| formula | space group | method | energy above hull [meV/atom] | cohesive energy [eV/atom] | states at Fermi level [per eV per atom] | unenhanced Sommerfeld coefficient [mJ/(mol K²)] | density [g/cm³] | formation energy with spin-orbit coupling [eV/atom] |
|---|---|---|---|---|---|---|---|---|
| rhombohedral Ir1 Zn1 Zr6 | R-3 | r2SCAN | 80 | 5.63 | 1.06 | 20.00 | 8.16 | -0.289 |